Computed values

## RhNi2Zn3 intermetallic in P4/mmm
HISS results
lowest q = 0 optical phonon frequency ν_opt (minus sign if imaginary): 116.4 cm^-1

## silver bismuthate in C2/m
GGA-PBEsol results
lowest q = 0 optical phonon frequency ν_opt (minus sign if imaginary): 65.31 cm^-1